Formula & Space group & Theory & Unit cell volume [Å³] & Number of formula units Z \\
\hline
AlVC2 & P63mc & GGA-PBEsol & 92.44 & 2 \\